Calculated properties

- LuNi₂Ge₃ (space group I4/mmm): DFT (r2SCAN) cell volume V (24 atoms) 382.1 Å³
- LaPd₄Sn₂ (space group P4₂/mnm): DFT (PBEsol) cell volume V (14 atoms) 270.6 Å³
- Y₃CuS₆ (space group P-1): MACE-MPA-0 (machine-learned potential) cell volume V 225.4 Å³, number of formula units Z 1
- TiNiAg (space group I4mm): DFT (PBEsol) cell volume V 85.17 Å³, number of atoms in the cell 6